Calculated properties

| Crystal | Space group | System | Functional | Sommerfeld constant [mJ/(mol K²)] |
|---|---|---|---|---|
| VCo4Ga3 | Cmmm | Cmmm ordered phase, 42% dissimilar pairs | PBEsol+DMFT | 36.984 |
| SrCaIrRh3 | R3m | +3% biaxial strain in the (11-20) plane | PBEsol+DMFT | 22.494 |
| MgTi2B6 | P6/mmm | - | PBEsol+DMFT | 4.509 |
| TaVCrRu | P4mm | - | PBEsol+DMFT | 4.552 |